DFT results

compound; symmetry; theory; bulk elastic modulus [GPa]
TiSi2O6; C2/c; DFT (r2SCAN); 114